DFT results

At the r²SCAN level, a random mixed crystal of Sc0.5Mn0.5Pd in P4/mmm, #123 shows a volume of 16.4 Å^3/atom.